{"formula": "BeGeAsP", "sg": "#24", "xc": "DFT (r2SCAN)", "isochoric molar heat capacity at 50 K [J/(mol K)]": 14.4, "isochoric molar heat capacity at 100 K [J/(mol K)]": 38.0, "isochoric molar heat capacity at 200 K [J/(mol K)]": 68.0, "isochoric molar heat capacity at 298 K [J/(mol K)]": 82.0, "isochoric molar heat capacity at 600 K [J/(mol K)]": 94.4, "isochoric molar heat capacity at 1000 K [J/(mol K)]": 98.0}
{"formula": "YSi3", "sg": "#139", "xc": "DFT (r2SCAN)", "vib. entropy (50 K) [J/(mol K)]": 6.4, "vib. entropy (100 K) [J/(mol K)]": 28.8, "vib. entropy (200 K) [J/(mol K)]": 74.4, "vib. entropy (298 K) [J/(mol K)]": 108.4, "vib. entropy (600 K) [J/(mol K)]": 174.4, "vib. entropy (1000 K) [J/(mol K)]": 224.8}
{"formula": "amorphous Ge34Sb15Te51", "xc": "r2SCAN+rVV10", "remark": "a learned potential made the glass", "vibrational entropy at 300 K [k_B per atom]": 5.63, "zero-point energy [meV/atom]": 19.9}
{"formula": "CoAuSn2", "sg": "#164", "xc": "PBEsol+DMFT", "Sommerfeld coefficient γ [mJ/(mol K²)]": 6.496}
{"formula": "In7AlP8", "sg": "#216", "xc": "r2SCAN+rVV10", "vib. entropy (50 K) [J/(mol K)]": 64, "vib. entropy (100 K) [J/(mol K)]": 168, "vib. entropy (200 K) [J/(mol K)]": 349, "vib. entropy (298 K) [J/(mol K)]": 485, "vib. entropy (600 K) [J/(mol K)]": 746, "vib. entropy (1000 K) [J/(mol K)]": 946}
{"formula": "CsRb2NpCl8", "sg": "#10", "xc": "r2SCAN+rVV10", "formation energy relative to the convex hull [meV/atom]": 114, "cohesion energy [eV/atom]": 3.56, "total density of states (TDOS) at EF [per eV per atom]": 0.47, "unenhanced Sommerfeld coefficient γ [mJ/(mol K²)]": 13.2, "ρ_calc [g/cm3]": 3.22, "DFT+SOC formation energy [eV/atom]": -2.065}
{"formula": "CuInS2 (copper indium sulfide)", "sg": "#160", "xc": "PET-OMAD-S (machine-learned potential)", "standard entropy at 298.15 K [J/(mol K)]": 137.20}
{"formula": "MgSc2SnO6", "sg": "#146", "xc": "DFT (r2SCAN)", "isochoric molar heat capacity at 50 K [J/(mol K)]": 15, "isochoric molar heat capacity at 100 K [J/(mol K)]": 59, "isochoric molar heat capacity at 200 K [J/(mol K)]": 144, "isochoric molar heat capacity at 298 K [J/(mol K)]": 188, "isochoric molar heat capacity at 600 K [J/(mol K)]": 231, "isochoric molar heat capacity at 1000 K [J/(mol K)]": 243}
{"formula": "Sr2Ni3IrAs4", "sg": "#115", "xc": "DFT (r2SCAN)", "formation energy relative to the convex hull [meV/atom]": 54, "cohesion energy [eV/atom]": 4.30, "total density of states (TDOS) at EF [per eV per atom]": 0.57, "unenhanced Sommerfeld coefficient γ [mJ/(mol K²)]": 13.5, "ρ_calc [g/cm3]": 7.98, "DFT+SOC formation energy [eV/atom]": -0.678}
{"formula": "Pd3Cu7", "sg": "C2/m", "xc": "DFT (r2SCAN)", "formation energy relative to the convex hull [meV/atom]": 4, "cohesion energy [eV/atom]": 4.06, "total density of states (TDOS) at EF [per eV per atom]": 0.30, "unenhanced Sommerfeld coefficient γ [mJ/(mol K²)]": 7.1, "ρ_calc [g/cm3]": 10.09}
{"formula": "Ca2BiI", "sg": "R-3m", "xc": "DFT (r2SCAN)", "lowest optical phonon frequency at Γ (imaginary shown as negative) [cm^-1]": 42.31, "direction-averaged CLTE at 300 K [ppm/K]": 25.92, "α⊥c(300 K) [ppm/K]": 22.36, "linear expansion coefficient α∥c at 300 K [ppm/K]": 33.03, "average Grüneisen parameter at 300 K": 1.773, "isobaric heat capacity at 300 K [J/(mol K)]": 101.20}
{"formula": "Y2NbO5", "sg": "#12", "xc": "PET-MAD, harmonic, on a structure that the potential relaxed and DFT didn't", "ω_upper/ω_lower of the lowest phonon gap (MLIP, 1 if none)": 1.01, "vibrational zero-point energy calculated with a machine learning force field [meV/atom]": 62.2, "vibrational entropy at 298 K from a machine-learning potential [J/(mol K)]": 153.6}
{"formula": "Ca2PtScO6", "sg": "P21/c", "xc": "DFT (r2SCAN)", "isochoric molar heat capacity at 50 K [J/(mol K)]": 24, "isochoric molar heat capacity at 100 K [J/(mol K)]": 80, "isochoric molar heat capacity at 200 K [J/(mol K)]": 159, "isochoric molar heat capacity at 298 K [J/(mol K)]": 198, "isochoric molar heat capacity at 600 K [J/(mol K)]": 234, "isochoric molar heat capacity at 1000 K [J/(mol K)]": 244}
{"formula": "Zr5Co4Ni", "sg": "#123", "xc": "PBEsol+DMFT at 600 K with a fixed double counting", "magnetic-ion contribution to the states at the poorer edge of the DMFT gap (0 if there is no gap or a wide band sets it) [%]": 0.00, "electronic heat capacity coefficient by DMFT [mJ/(mol K²)]": 40.2}
{"formula": "B19 TiAu", "sg": "#51", "xc": "PBEsol+DMFT", "Sommerfeld coefficient γ [mJ/(mol K²)]": 15.602}
{"formula": "Ru2MnSn", "sg": "Fm-3m", "xc": "DFT (r2SCAN)", "formation energy relative to the convex hull [meV/atom]": 0.0, "cohesion energy [eV/atom]": 4.99, "total density of states (TDOS) at EF [per eV per atom]": 0.61, "unenhanced Sommerfeld coefficient γ [mJ/(mol K²)]": 5.76, "ρ_calc [g/cm3]": 10.44, "DFT+SOC formation energy [eV/atom]": -0.217}